Calculations on CrB (Cmcm) with PBEsol yield a lowest optical phonon frequency at Γ (imaginary shown as negative) of 284.7 cm⁻¹, an average linear thermal expansion coefficient at 300 K of 5.493 10⁻⁶/K, an overall Grueneisen parameter (T = 300 K) of 1.512, a heat capacity C_p at 300 K of 34.50 J/(mol K) and an entropy S at T = 298.15 K of 26.36 J/(mol K). In the lab, CrB (Cmcm) shows a linear thermal expansion coefficient of 12.3 10⁻⁶/K (300 to 1300 K), a heat capacity of 8.561 cal/(mol K) (298 K) and a standard entropy of 24.1 J/(mol K) (298 K). Calculations on hafnium titanium carbide (Hf2TiC3) (I4/mmm) with PET-OMAD-S (machine-learned potential) yield a lowest optical phonon frequency at Γ (imaginary shown as negative) of 125.0 cm⁻¹, an average linear thermal expansion coefficient at 300 K of 6.803 10⁻⁶/K, an overall Grueneisen parameter (T = 300 K) of 1.752, a heat capacity C_p at 300 K of 113.82 J/(mol K) and an entropy S at T = 298.15 K of 113.28 J/(mol K). With PBEsol, we obtain for B2AsP (P-4m2) a lowest optical phonon frequency at Γ (imaginary shown as negative) of 245.0 cm⁻¹, an average linear thermal expansion coefficient at 300 K of 3.371 10⁻⁶/K, a basal-plane linear expansion coefficient α_⊥ at 300 K of 3.297 10⁻⁶/K, a c-axis coefficient of thermal expansion (CTE) at 300 K of 3.519 10⁻⁶/K, an overall Grueneisen parameter (T = 300 K) of 0.742 and a heat capacity C_p at 300 K of 63.96 J/(mol K). Calculations on Ga4P2AsSb (I-4) with r²SCAN yield a lowest optical phonon frequency at Γ (imaginary shown as negative) of 82.53 cm⁻¹, an average linear thermal expansion coefficient at 300 K of 5.580 10⁻⁶/K, an overall Grueneisen parameter (T = 300 K) of 0.761, a heat capacity C_p at 300 K of 182.08 J/(mol K) and an entropy S at T = 298.15 K of 240.88 J/(mol K). With r²SCAN, we obtain for RuPt (P4/nmm) a lowest optical phonon frequency at Γ (imaginary shown as negative) of 89.98 cm⁻¹, an average linear thermal expansion coefficient at 300 K of 7.631 10⁻⁶/K, an overall Grueneisen parameter (T = 300 K) of 2.430, a heat capacity C_p at 300 K of 49.52 J/(mol K) and an entropy S at T = 298.15 K of 69.40 J/(mol K). Calculations on SrAuO2 (P4/mmm) with PBEsol yield a lowest optical phonon frequency at Γ (imaginary shown as negative) of 47.23 cm⁻¹, an average linear thermal expansion coefficient at 300 K of 19.79 10⁻⁶/K, a basal-plane linear expansion coefficient α_⊥ at 300 K of 8.091 10⁻⁶/K, a c-axis coefficient of thermal expansion (CTE) at 300 K of 43.19 10⁻⁶/K, an overall Grueneisen parameter (T = 300 K) of 2.255 and a heat capacity C_p at 300 K of 95.20 J/(mol K). Calculations on intermetallic RhPt3 (Pmmm) with PBEsol yield a lowest optical phonon frequency at Γ (imaginary shown as negative) of 83.64 cm⁻¹, an average linear thermal expansion coefficient at 300 K of 8.039 10⁻⁶/K, an overall Grueneisen parameter (T = 300 K) of 2.467, a heat capacity C_p at 300 K of 102.44 J/(mol K) and an entropy S at T = 298.15 K of 152.72 J/(mol K). With LDA, we obtain for hcp Pd (P6_3/mmc) a lowest optical phonon frequency at Γ (imaginary shown as negative) of 70.92 cm⁻¹, an average linear thermal expansion coefficient at 300 K of 9.983 10⁻⁶/K, a basal-plane linear expansion coefficient α_⊥ at 300 K of 10.94 10⁻⁶/K, a c-axis coefficient of thermal expansion (CTE) at 300 K of 8.075 10⁻⁶/K, an overall Grueneisen parameter (T = 300 K) of 2.291 and a heat capacity C_p at 300 K of 25.68 J/(mol K). In the lab, Pd (Fm-3m) shows a linear thermal expansion coefficient of 11.9 10⁻⁶/K (273 to 373 K). In the lab, Pd (fcc, Fm-3m) shows a linear thermal expansion coefficient of 12 10⁻⁶/K (295 K), a Grüneisen parameter of 2.23 and a heat capacity of 6.21 cal/(mol K). With r²SCAN, we obtain for intermetallic PdAu (Pmma) a lowest optical phonon frequency at Γ (imaginary shown as negative) of 45.74 cm⁻¹, an average linear thermal expansion coefficient at 300 K of 13.28 10⁻⁶/K, an overall Grueneisen parameter (T = 300 K) of 2.658, a heat capacity C_p at 300 K of 50.94 J/(mol K) and an entropy S at T = 298.15 K of 84.72 J/(mol K). With PBEsol, we obtain for Ga3AgAs2Te2 (P-4m2) a lowest optical phonon frequency at Γ (imaginary shown as negative) of 27.92 cm⁻¹, an average linear thermal expansion coefficient at 300 K of 6.478 10⁻⁶/K, an overall Grueneisen parameter (T = 300 K) of 0.739, a heat capacity C_p at 300 K of 190.88 J/(mol K) and an entropy S at T = 298.15 K of 311.44 J/(mol K). Calculations on intermetallic Li2PdAl (F-43m) with PET-OMAD-S (machine-learned potential) yield a lowest optical phonon frequency at Γ (imaginary shown as negative) of 204.7 cm⁻¹, an average linear thermal expansion coefficient at 300 K of 17.97 10⁻⁶/K, an overall Grueneisen parameter (T = 300 K) of 1.469, a heat capacity C_p at 300 K of 87.80 J/(mol K) and an entropy S at T = 298.15 K of 99.64 J/(mol K). Calculations on intermetallic NbIrCuAl (F-43m) with r²SCAN yield a lowest optical phonon frequency at Γ (imaginary shown as negative) of 99.72 cm⁻¹, an average linear thermal expansion coefficient at 300 K of 10.39 10⁻⁶/K, an overall Grueneisen parameter (T = 300 K) of 2.536, a heat capacity C_p at 300 K of 95.12 J/(mol K) and an entropy S at T = 298.15 K of 139.40 J/(mol K). Calculations on PbHfGe2O8 (Cmmm) with PET-OMAD-S (machine-learned potential) yield a lowest optical phonon frequency at Γ (imaginary shown as negative) of 61.96 cm⁻¹, an average linear thermal expansion coefficient at 300 K of 4.955 10⁻⁶/K, an overall Grueneisen parameter (T = 300 K) of 1.044, a heat capacity C_p at 300 K of 230.4 J/(mol K) and an entropy S at T = 298.15 K of 230.3 J/(mol K). Calculations on HfGe2TiO8 (Cmmm) with PET-OMAD-S (machine-learned potential) yield a lowest optical phonon frequency at Γ (imaginary shown as negative) of 97.16 cm⁻¹, an average linear thermal expansion coefficient at 300 K of 4.908 10⁻⁶/K, an overall Grueneisen parameter (T = 300 K) of 1.084, a heat capacity C_p at 300 K of 222.6 J/(mol K) and an entropy S at T = 298.15 K of 198.6 J/(mol K). With PBEsol, we obtain for Cd2MgSeTe2 (P3m1) a lowest optical phonon frequency at Γ (imaginary shown as negative) of 27.66 cm⁻¹, an average linear thermal expansion coefficient at 300 K of 4.500 10⁻⁶/K, an overall Grueneisen parameter (T = 300 K) of 0.448, a heat capacity C_p at 300 K of 144.30 J/(mol K) and an entropy S at T = 298.15 K of 258.96 J/(mol K). Calculations on half-Heusler NiTiSi with PBEsol yield a lowest optical phonon frequency at Γ (imaginary shown as negative) of 304.1 cm⁻¹, an average linear thermal expansion coefficient at 300 K of 7.128 10⁻⁶/K, an overall Grueneisen parameter (T = 300 K) of 1.429, a heat capacity C_p at 300 K of 65.16 J/(mol K), an entropy S at T = 298.15 K of 63.96 J/(mol K) and a double refraction (n_e − n_o) of 0.000.